First-principles data

Ca3Pd2As4 (space group C2/m, #12) by r2SCAN → energy above hull 75 meV/atom, cohesive energy 3.83 eV/atom, states at Fermi level 0.25 per eV per atom, unenhanced Sommerfeld coefficient 5.31 mJ/(mol K²), density 5.62 g/cm³
orthorhombic CaVO3 (space group Pnma) by r2SCAN+U → isochoric heat capacity (50 K) 9.5 J/(mol K), isochoric heat capacity (100 K) 36.5 J/(mol K), isochoric heat capacity (200 K) 77.0 J/(mol K), isochoric heat capacity (298 K) 97.0 J/(mol K), isochoric heat capacity (600 K) 116.5 J/(mol K), isochoric heat capacity (1000 K) 121.5 J/(mol K)
Ta4Ti3 (space group P6/mmm, #191) by PBEsol+DMFT → electronic heat capacity coefficient γ 31.941 mJ/(mol K²)
NiAs-type TiSb by a learned potential, harmonic, at constant volume, on a structure that the potential relaxed and DFT didn't → harmonic heat capacity at 298 K by a learned potential 46.8 J/(mol K)
NbO2 (space group Pnma, #62) by PBEsol+DMFT → electronic heat capacity coefficient γ 7.203 mJ/(mol K²)
Co2Al3Ga (space group Pn-3m, #224) by PBEsol+DMFT → electronic heat capacity coefficient γ 12.672 mJ/(mol K²)
Pd8AuBi2 (space group C2/m, #12) by r2SCAN → energy above hull 34 meV/atom, cohesive energy 3.89 eV/atom, states at Fermi level 0.42 per eV per atom, unenhanced Sommerfeld coefficient 11.0 mJ/(mol K²), density 12.95 g/cm³, formation energy with spin-orbit coupling -0.143 eV/atom
Lu15Co16Ni17 (space group F-43m, #216) by r2SCAN, harmonic → ratio of the lowest phonon gap's upper edge to its lower (1 if there is no gap) by r2SCAN 1.03, zero-point energy by r2SCAN 29.0 meV per atom, vibrational entropy at 298 K by r2SCAN 1694 J/(mol K)
Zn2GaPN4 (space group I-4, #82) by r2SCAN → isochoric heat capacity (50 K) 15.2 J/(mol K), isochoric heat capacity (100 K) 49.6 J/(mol K), isochoric heat capacity (200 K) 99.2 J/(mol K), isochoric heat capacity (298 K) 132.8 J/(mol K), isochoric heat capacity (600 K) 176.0 J/(mol K), isochoric heat capacity (1000 K) 190.4 J/(mol K)
Rb4KPd3F12 (space group Im-3m, #229) by r2SCAN → energy above hull 35 meV/atom, cohesive energy 3.61 eV/atom, states at Fermi level 0.34 per eV per atom, unenhanced Sommerfeld coefficient 15.8 mJ/(mol K²), density 4.60 g/cm³
CuRuTeO6 (space group C2/c, #15) by r2SCAN → vibrational entropy (50 K) 12.6 J/(mol K), vibrational entropy (100 K) 43.2 J/(mol K), vibrational entropy (200 K) 111.6 J/(mol K), vibrational entropy (298 K) 172.8 J/(mol K), vibrational entropy (600 K) 306.9 J/(mol K), vibrational entropy (1000 K) 416.7 J/(mol K)
Mg2IrZn3 (space group R-3m, #166) by r2SCAN → energy above hull 0.0 meV/atom, cohesive energy 2.88 eV/atom, states at Fermi level 0.34 per eV per atom, unenhanced Sommerfeld coefficient 4.86 mJ/(mol K²), density 7.74 g/cm³, formation energy with spin-orbit coupling -0.381 eV/atom
Li2TiO3 (space group Cmc21, #36) by r2SCAN+U, harmonic → vibrational entropy at 298 K by r2SCAN+U 93.6 J/(mol K), lowest phonon among the waves that double the cell (negative if imaginary) by r2SCAN+U 107 cm⁻¹, ratio of the lowest phonon gap's upper edge to its lower (1 if there is no gap) by r2SCAN+U 1, highest phonon at Γ without the LO shift by r2SCAN+U 822 cm⁻¹, most imaginary phonon (negative, or 0 if there is none) by r2SCAN+U 0 cm⁻¹, lowest optical phonon at Γ (negative if imaginary) by r2SCAN+U 158 cm⁻¹ [measured: Li2TiO3 (A): standard entropy = 91.76 J/(mol K) (298 K)]
GaGePo (space group R-3m) by r2SCAN+rVV10 → energy above hull 14 meV/atom, cohesive energy 3.33 eV/atom, states at Fermi level 0.002 per eV per atom, unenhanced Sommerfeld coefficient 0.018 mJ/(mol K²), density 6.68 g/cm³, formation energy with spin-orbit coupling -0.096 eV/atom
V6PtSb (space group Pm-3, #200) by r2SCAN → energy above hull 63 meV/atom, cohesive energy 4.85 eV/atom, states at Fermi level 0.98 per eV per atom, unenhanced Sommerfeld coefficient 18.48 mJ/(mol K²), density 8.98 g/cm³, formation energy with spin-orbit coupling -0.327 eV/atom
IrNi3 (space group Pm-3m, #221) by PBEsol+DMFT → electronic heat capacity coefficient γ 21.808 mJ/(mol K²)
BaLa2RuO7 (space group P21/c, #14) by r2SCAN → vibrational entropy (50 K) 25 J/(mol K), vibrational entropy (100 K) 80 J/(mol K), vibrational entropy (200 K) 184 J/(mol K), vibrational entropy (298 K) 267 J/(mol K), vibrational entropy (600 K) 440 J/(mol K), vibrational entropy (1000 K) 575 J/(mol K)
La2Zn5Ge (space group Cmcm, #63) by r2SCAN → energy above hull 0.0 meV/atom, cohesive energy 2.92 eV/atom, states at Fermi level 0.47 per eV per atom, unenhanced Sommerfeld coefficient 8.96 mJ/(mol K²), density 6.88 g/cm³
BaSr6Mg (space group Amm2, #38) by r2SCAN → energy above hull 34 meV/atom, cohesive energy 1.81 eV/atom, states at Fermi level 0.74 per eV per atom, unenhanced Sommerfeld coefficient 13.84 mJ/(mol K²), density 2.72 g/cm³
MnCr2SnO6 (space group R3) by r2SCAN+U → isochoric heat capacity (50 K) 16 J/(mol K), isochoric heat capacity (100 K) 60 J/(mol K), isochoric heat capacity (200 K) 141 J/(mol K), isochoric heat capacity (298 K) 186 J/(mol K), isochoric heat capacity (600 K) 230 J/(mol K), isochoric heat capacity (1000 K) 242 J/(mol K)
Ba3Ge2N2 (space group P21/m, #11) by r2SCAN+rVV10 → vibrational entropy (50 K) 35.7 J/(mol K), vibrational entropy (100 K) 96.6 J/(mol K), vibrational entropy (200 K) 186.9 J/(mol K), vibrational entropy (298 K) 247.8 J/(mol K), vibrational entropy (600 K) 363.3 J/(mol K), vibrational entropy (1000 K) 451.5 J/(mol K)
Ta6Ru5Pd (space group Immm, #71) by r2SCAN → energy above hull 105 meV/atom, cohesive energy 7.26 eV/atom, states at Fermi level 0.81 per eV per atom, unenhanced Sommerfeld coefficient 22.9 mJ/(mol K²), density 14.86 g/cm³, formation energy with spin-orbit coupling -0.325 eV/atom
Ba6N2Te3 (space group R-3c) by r2SCAN+rVV10 → isochoric heat capacity (50 K) 147 J/(mol K), isochoric heat capacity (100 K) 213 J/(mol K), isochoric heat capacity (200 K) 253 J/(mol K), isochoric heat capacity (298 K) 264 J/(mol K), isochoric heat capacity (600 K) 272 J/(mol K), isochoric heat capacity (1000 K) 273 J/(mol K)
YNiIn2 (space group Cmcm, #63) by r2SCAN → isochoric heat capacity (50 K) 38.4 J/(mol K), isochoric heat capacity (100 K) 74.4 J/(mol K), isochoric heat capacity (200 K) 92.4 J/(mol K), isochoric heat capacity (298 K) 96.4 J/(mol K), isochoric heat capacity (600 K) 98.8 J/(mol K), isochoric heat capacity (1000 K) 99.6 J/(mol K)